Calculated properties

tetragonal BaB2S4 (P4/nbm), temperature: 300
functional: Boltzmann equation in PET-MAD, on a structure that the potential relaxed and DFT didn't
off-diagonal fraction κ_OD/κ_L at 300 K (phonon Boltzmann transport, MLFF): 2 %
τ_4ph⁻¹/τ_tot⁻¹ for heat-carrying phonons at T = 300 K (machine-learned potential, Boltzmann equation): 4 %
phonon mean free path at 50% cumulative lattice thermal conductivity at 300 K (BTE, machine-learning potential): 22.2 nm

hexagonal CdWN2 (P6_3/mmc), temperature: 300
functional: Boltzmann equation in PET-MAD, on a structure that the potential relaxed and DFT didn't
off-diagonal fraction κ_OD/κ_L at 300 K (phonon Boltzmann transport, MLFF): 1 %
τ_4ph⁻¹/τ_tot⁻¹ for heat-carrying phonons at T = 300 K (machine-learned potential, Boltzmann equation): 8 %
phonon mean free path at 50% cumulative lattice thermal conductivity at 300 K (BTE, machine-learning potential): 36.9 nm

orthorhombic RbAgCdTe2 (Pnma), temperature: 300
functional: Boltzmann equation in PET-MAD, on a structure that the potential relaxed and DFT didn't
off-diagonal fraction κ_OD/κ_L at 300 K (phonon Boltzmann transport, MLFF): 25 %
τ_4ph⁻¹/τ_tot⁻¹ for heat-carrying phonons at T = 300 K (machine-learned potential, Boltzmann equation): 14 %
phonon mean free path at 50% cumulative lattice thermal conductivity at 300 K (BTE, machine-learning potential): 9.5 nm

tetragonal La2ZnO2Te2 (P-4m2), temperature: 300, grain: 20
functional: Boltzmann equation in PET-MAD, on a structure that the potential relaxed and DFT didn't
off-diagonal fraction κ_OD/κ_L at 300 K (phonon Boltzmann transport, MLFF): 2 %
τ_4ph⁻¹/τ_tot⁻¹ for heat-carrying phonons at T = 300 K (machine-learned potential, Boltzmann equation): 8 %
phonon mean free path at 50% cumulative lattice thermal conductivity at 300 K (BTE, machine-learning potential): 28.6 nm
mean phonon thermal conductivity κ_ph at 300 K and 20 nm grain size from the Boltzmann transport equation with a machine-learned interatomic potential: 2.07 W/(m K)

monoclinic CaGaF5 (C2/c), temperature: 300
functional: Boltzmann equation in PET-MAD, on a structure that the potential relaxed and DFT didn't
off-diagonal fraction κ_OD/κ_L at 300 K (phonon Boltzmann transport, MLFF): 28 %
τ_4ph⁻¹/τ_tot⁻¹ for heat-carrying phonons at T = 300 K (machine-learned potential, Boltzmann equation): 21 %
phonon mean free path at 50% cumulative lattice thermal conductivity at 300 K (BTE, machine-learning potential): 2.4 nm

KSm2CuSe4 (Cmcm), temperature: 300
functional: Boltzmann equation in PET-OMat, on a structure that the potential relaxed and DFT didn't
off-diagonal fraction κ_OD/κ_L at 300 K (phonon Boltzmann transport, MLFF): 14 %
τ_4ph⁻¹/τ_tot⁻¹ for heat-carrying phonons at T = 300 K (machine-learned potential, Boltzmann equation): 17 %
phonon mean free path at 50% cumulative lattice thermal conductivity at 300 K (BTE, machine-learning potential): 18.5 nm

perovskite BiInO3 (Pna2_1), temperature: 300
functional: Boltzmann equation in PET-MAD, on a structure that the potential relaxed and DFT didn't
off-diagonal fraction κ_OD/κ_L at 300 K (phonon Boltzmann transport, MLFF): 13 %
τ_4ph⁻¹/τ_tot⁻¹ for heat-carrying phonons at T = 300 K (machine-learned potential, Boltzmann equation): 7 %
phonon mean free path at 50% cumulative lattice thermal conductivity at 300 K (BTE, machine-learning potential): 46.6 nm

orthorhombic CaZnNI (Cmcm), temperature: 300
functional: Boltzmann equation in PET-MAD, on a structure that the potential relaxed and DFT didn't
off-diagonal fraction κ_OD/κ_L at 300 K (phonon Boltzmann transport, MLFF): 2 %
τ_4ph⁻¹/τ_tot⁻¹ for heat-carrying phonons at T = 300 K (machine-learned potential, Boltzmann equation): 14 %
phonon mean free path at 50% cumulative lattice thermal conductivity at 300 K (BTE, machine-learning potential): 29.6 nm

orthorhombic KGaSnO4 (Pmmn), temperature: 300
functional: Boltzmann equation in PET-MAD, on a structure that the potential relaxed and DFT didn't
off-diagonal fraction κ_OD/κ_L at 300 K (phonon Boltzmann transport, MLFF): 9 %
τ_4ph⁻¹/τ_tot⁻¹ for heat-carrying phonons at T = 300 K (machine-learned potential, Boltzmann equation): 4 %
phonon mean free path at 50% cumulative lattice thermal conductivity at 300 K (BTE, machine-learning potential): 17.1 nm

ThCoBi (F-43m), temperature: 300
functional: Boltzmann equation in PET-MAD, on a structure that the potential relaxed and DFT didn't
off-diagonal fraction κ_OD/κ_L at 300 K (phonon Boltzmann transport, MLFF): 4 %
τ_4ph⁻¹/τ_tot⁻¹ for heat-carrying phonons at T = 300 K (machine-learned potential, Boltzmann equation): 13 %
phonon mean free path at 50% cumulative lattice thermal conductivity at 300 K (BTE, machine-learning potential): 14.5 nm

rhombohedral ScAlO3 (R3c), temperature: 300
functional: Boltzmann equation in PET-MAD, on a structure that the potential relaxed and DFT didn't
off-diagonal fraction κ_OD/κ_L at 300 K (phonon Boltzmann transport, MLFF): 4 %
τ_4ph⁻¹/τ_tot⁻¹ for heat-carrying phonons at T = 300 K (machine-learned potential, Boltzmann equation): 2 %
phonon mean free path at 50% cumulative lattice thermal conductivity at 300 K (BTE, machine-learning potential): 43.3 nm

Sm3Ga5ZrO14 (P3), temperature: 300
functional: Boltzmann equation in PET-OMat, on a structure that the potential relaxed and DFT didn't
off-diagonal fraction κ_OD/κ_L at 300 K (phonon Boltzmann transport, MLFF): 47 %
τ_4ph⁻¹/τ_tot⁻¹ for heat-carrying phonons at T = 300 K (machine-learned potential, Boltzmann equation): 6 %
phonon mean free path at 50% cumulative lattice thermal conductivity at 300 K (BTE, machine-learning potential): 3.1 nm
BTE-calculated a-axis lattice thermal conductivity κ_L at T = 300 K using a machine learning potential (MLP): 1.00 W/(m K)
BTE-calculated LTC along the b axis at 300 K using a machine-learning force field (MLFF): 1.00 W/(m K)
κ_L,c(300 K) from MLIP + phonon BTE: 1.39 W/(m K)

monoclinic Ca2AgReO6 (P2_1/c), temperature: 300
functional: Boltzmann equation in PET-MAD, on a structure that the potential relaxed and DFT didn't
off-diagonal fraction κ_OD/κ_L at 300 K (phonon Boltzmann transport, MLFF): 31 %
τ_4ph⁻¹/τ_tot⁻¹ for heat-carrying phonons at T = 300 K (machine-learned potential, Boltzmann equation): 11 %
phonon mean free path at 50% cumulative lattice thermal conductivity at 300 K (BTE, machine-learning potential): 4.7 nm

orthorhombic Cs2PtP2 (Cmcm), temperature: 300
functional: Boltzmann equation in PET-MAD, on a structure that the potential relaxed and DFT didn't
off-diagonal fraction κ_OD/κ_L at 300 K (phonon Boltzmann transport, MLFF): 20 %
τ_4ph⁻¹/τ_tot⁻¹ for heat-carrying phonons at T = 300 K (machine-learned potential, Boltzmann equation): 16 %
phonon mean free path at 50% cumulative lattice thermal conductivity at 300 K (BTE, machine-learning potential): 7.4 nm

TbAuTe2 (P212121), temperature: 300
functional: Boltzmann equation in PET-OMat, on a structure that the potential relaxed and DFT didn't
off-diagonal fraction κ_OD/κ_L at 300 K (phonon Boltzmann transport, MLFF): 12 %
τ_4ph⁻¹/τ_tot⁻¹ for heat-carrying phonons at T = 300 K (machine-learned potential, Boltzmann equation): 9 %
phonon mean free path at 50% cumulative lattice thermal conductivity at 300 K (BTE, machine-learning potential): 22.0 nm

HfPtGe (F-43m), temperature: 300
functional: Boltzmann equation in PET-MAD, on a structure that the potential relaxed and DFT didn't
off-diagonal fraction κ_OD/κ_L at 300 K (phonon Boltzmann transport, MLFF): 1 %
τ_4ph⁻¹/τ_tot⁻¹ for heat-carrying phonons at T = 300 K (machine-learned potential, Boltzmann equation): 4 %
phonon mean free path at 50% cumulative lattice thermal conductivity at 300 K (BTE, machine-learning potential): 114.3 nm

NaCdP (F-43m), temperature: 300, grain: 50
functional: Boltzmann equation in PET-MAD, on a structure that the potential relaxed and DFT didn't
off-diagonal fraction κ_OD/κ_L at 300 K (phonon Boltzmann transport, MLFF): 3 %
τ_4ph⁻¹/τ_tot⁻¹ for heat-carrying phonons at T = 300 K (machine-learned potential, Boltzmann equation): 11 %
phonon mean free path at 50% cumulative lattice thermal conductivity at 300 K (BTE, machine-learning potential): 45.6 nm
mean phonon thermal conductivity κ_ph at 300 K and 50 nm grain size from the Boltzmann transport equation with a machine-learned interatomic potential: 1.66 W/(m K)

cubic K2WO4 (Fd-3m), temperature: 300
functional: Boltzmann equation in PET-MAD, on a structure that the potential relaxed and DFT didn't
off-diagonal fraction κ_OD/κ_L at 300 K (phonon Boltzmann transport, MLFF): 18 %
τ_4ph⁻¹/τ_tot⁻¹ for heat-carrying phonons at T = 300 K (machine-learned potential, Boltzmann equation): 14 %
phonon mean free path at 50% cumulative lattice thermal conductivity at 300 K (BTE, machine-learning potential): 9.8 nm

monoclinic Ag2CdSiO4 (P2/c), temperature: 300
functional: Boltzmann equation in PET-MAD, on a structure that the potential relaxed and DFT didn't
off-diagonal fraction κ_OD/κ_L at 300 K (phonon Boltzmann transport, MLFF): 16 %
τ_4ph⁻¹/τ_tot⁻¹ for heat-carrying phonons at T = 300 K (machine-learned potential, Boltzmann equation): 18 %
phonon mean free path at 50% cumulative lattice thermal conductivity at 300 K (BTE, machine-learning potential): 5.3 nm

rhombohedral YTa3S6 (R32), temperature: 300
functional: Boltzmann equation in PET-MAD, on a structure that the potential relaxed and DFT didn't
off-diagonal fraction κ_OD/κ_L at 300 K (phonon Boltzmann transport, MLFF): 1 %
τ_4ph⁻¹/τ_tot⁻¹ for heat-carrying phonons at T = 300 K (machine-learned potential, Boltzmann equation): 18 %
phonon mean free path at 50% cumulative lattice thermal conductivity at 300 K (BTE, machine-learning potential): 74.9 nm

orthorhombic TlCuHfSe3 (Cmcm), temperature: 300
functional: Boltzmann equation in PET-MAD, on a structure that the potential relaxed and DFT didn't
off-diagonal fraction κ_OD/κ_L at 300 K (phonon Boltzmann transport, MLFF): 14 %
τ_4ph⁻¹/τ_tot⁻¹ for heat-carrying phonons at T = 300 K (machine-learned potential, Boltzmann equation): 17 %
phonon mean free path at 50% cumulative lattice thermal conductivity at 300 K (BTE, machine-learning potential): 4.0 nm

orthorhombic IrAsTe (Pmn2_1), temperature: 300
functional: Boltzmann equation in PET-MAD, on a structure that the potential relaxed and DFT didn't
off-diagonal fraction κ_OD/κ_L at 300 K (phonon Boltzmann transport, MLFF): 0.0 %
τ_4ph⁻¹/τ_tot⁻¹ for heat-carrying phonons at T = 300 K (machine-learned potential, Boltzmann equation): 3 %
phonon mean free path at 50% cumulative lattice thermal conductivity at 300 K (BTE, machine-learning potential): 114.7 nm

chalcopyrite CuGaTe2, temperature: 300
functional: Boltzmann equation in PET-MAD, on a structure that the potential relaxed and DFT didn't
off-diagonal fraction κ_OD/κ_L at 300 K (phonon Boltzmann transport, MLFF): 1 %
τ_4ph⁻¹/τ_tot⁻¹ for heat-carrying phonons at T = 300 K (machine-learned potential, Boltzmann equation): 15 %
phonon mean free path at 50% cumulative lattice thermal conductivity at 300 K (BTE, machine-learning potential): 187.0 nm

ScPO4 (I41/amd), temperature: 300, grain: 20
functional: Boltzmann equation in PET-MAD, on a structure that the potential relaxed and DFT didn't
off-diagonal fraction κ_OD/κ_L at 300 K (phonon Boltzmann transport, MLFF): 4 %
τ_4ph⁻¹/τ_tot⁻¹ for heat-carrying phonons at T = 300 K (machine-learned potential, Boltzmann equation): 8 %
phonon mean free path at 50% cumulative lattice thermal conductivity at 300 K (BTE, machine-learning potential): 25.5 nm
mean phonon thermal conductivity κ_ph at 300 K and 20 nm grain size from the Boltzmann transport equation with a machine-learned interatomic potential: 6.81 W/(m K)